Computed values

| Formula | Space group | Functional | Result |
|---|---|---|---|
| MnCo₂Al₄ | R3̄m, No. 166 | r²SCAN | energy of formation -0.41 eV per atom |
| BaIn₄Se₇ | Pmn2₁, No. 31 | r²SCAN+SOC | valence spin splitting 7 meV; valence spin splitting coefficient α 0.06 eV Å; conduction spin splitting 0.00 meV; conduction spin splitting coefficient α 0.07 eV Å |